Task: estimate the r2SCAN result for a (001)-oriented surface of CuLaBaS3 [Pnma, orthorhombic] (outermost layer Cu, subsurface S, from the bulk band edges).
Answer: surface electron affinity 3.4 eV

Q: What does PBEsol give for a (100)-oriented surface of Cu2Ba2O3 [C2/m, monoclinic] (film thickness 12.9 Å)?
A: The surface electron affinity is 1.7 eV.

Task: estimate the r2SCAN+D3(BJ) result for a (100)-oriented surface of Zn5S4Te [I-4, tetragonal] (film thickness 8.7 Å).
Answer: surface electron affinity 3.7 eV

Task: estimate the r2SCAN+rVV10 result for the (0001) surface of CdI2-type GeI2 [P-3m1] (ending in I over Ge, from the bulk band edges).
Answer: surface electron affinity 3.7 eV

Task: estimate the HSE06 result for the (0001) surface of WSeS [P-3m1] (ending in Se over W, from the bulk band edges).
Answer: surface electron affinity 3.5 eV

Q: What does HSE06 give for a (001)-oriented surface of TaCrF6 [I4/mmm, tetragonal] (outermost layer F, subsurface CrTaF4, from the bulk band edges)?
A: The surface electron affinity is 2.7 eV.

Task: estimate the HSE06 result for the (001) surface of CaAsO3 [P-1] (ending in O (out of AsO2) over AsO (out of AsO2) and As, from the bulk band edges).
Answer: surface electron affinity 3.1 eV

Q: What does r2SCAN give for a (001)-oriented surface of TaLaBa2O6 [P21/c, monoclinic] (outermost layer 2 O, subsurface LaTa, from the bulk band edges)?
A: The surface electron affinity is 1.1 eV.